Calculated properties

r²SCAN+rVV10 predicts that wurtzite indium(III) phosphide (space group No. 186) (at 300 K) has a third-order anharmonic force in classically sampled thermal configurations as a percent of the harmonic force of 17, a percentage of the inverse lifetime of heat-carrying phonons due to four-phonon collisions of 33 and a percentage contribution of tunneling to thermal conductivity of 0.00. r²SCAN+rVV10 predicts that ZrS2 (zirconium(IV) sulfide) (space group No. 166) (at 300 K) has a third-order anharmonic force in classically sampled thermal configurations as a percent of the harmonic force of 18, a percentage of the inverse lifetime of heat-carrying phonons due to four-phonon collisions of 8 and a percentage contribution of tunneling to thermal conductivity of 1. r²SCAN+U gives ZnMnTi(PO4)3 (space group No. 9) (at 300 K) a third-order anharmonic force in classically sampled thermal configurations as a percent of the harmonic force of 13, a percentage of the inverse lifetime of heat-carrying phonons due to four-phonon collisions of 23 and a percentage contribution of tunneling to thermal conductivity of 70. r²SCAN+rVV10 gives SiH (space group P-3m1) (at 300 K) a third-order anharmonic force in classically sampled thermal configurations as a percent of the harmonic force of 18 and a percentage of the inverse lifetime of heat-carrying phonons due to four-phonon collisions of 22. r2SCAN predicts that Ca3Lu4O9 (space group No. 146) (at 300 K) has a third-order anharmonic force in classically sampled thermal configurations as a percent of the harmonic force of 16, a percentage of the inverse lifetime of heat-carrying phonons due to four-phonon collisions of 11 and a percentage contribution of tunneling to thermal conductivity of 13. r²SCAN+U predicts that Mn2FeF6 (space group No. 136) (at 300 K) has a third-order anharmonic force in classically sampled thermal configurations as a percent of the harmonic force of 24, a percentage of the inverse lifetime of heat-carrying phonons due to four-phonon collisions of 16 and a percentage contribution of tunneling to thermal conductivity of 13. r2SCAN predicts that La2EuS4 (space group No. 122) (at 600 K) has a third-order anharmonic force in classically sampled thermal configurations as a percent of the harmonic force of 22, a percentage of the inverse lifetime of heat-carrying phonons due to four-phonon collisions of 9 and a percentage contribution of tunneling to thermal conductivity of 21. r²SCAN+U gives CaNi2TeO6 (space group No. 146) (at 300 K) a third-order anharmonic force in classically sampled thermal configurations as a percent of the harmonic force of 14, a percentage of the inverse lifetime of heat-carrying phonons due to four-phonon collisions of 3 and a percentage contribution of tunneling to thermal conductivity of 3. r²SCAN+rVV10 gives AgScTe2 (space group No. 164) (at 300 K) a third-order anharmonic force in classically sampled thermal configurations as a percent of the harmonic force of 23, a percentage of the inverse lifetime of heat-carrying phonons due to four-phonon collisions of 23 and a percentage contribution of tunneling to thermal conductivity of 15. r²SCAN+rVV10 predicts that BaMgBiF (space group No. 129) (at 300 K) has a third-order anharmonic force in classically sampled thermal configurations as a percent of the harmonic force of 21, a percentage of the inverse lifetime of heat-carrying phonons due to four-phonon collisions of 8 and a percentage contribution of tunneling to thermal conductivity of 3. r2SCAN predicts that TiAl2 (space group No. 65) (at 300 K) has a third-order anharmonic force in classically sampled thermal configurations as a percent of the harmonic force of 12, a percentage of the inverse lifetime of heat-carrying phonons due to four-phonon collisions of 9 and a percentage contribution of tunneling to thermal conductivity of 1. r²SCAN+U gives CrVO3 (space group No. 148) (at 600 K) a third-order anharmonic force in classically sampled thermal configurations as a percent of the harmonic force of 20, a percentage of the inverse lifetime of heat-carrying phonons due to four-phonon collisions of 4 and a percentage contribution of tunneling to thermal conductivity of 4.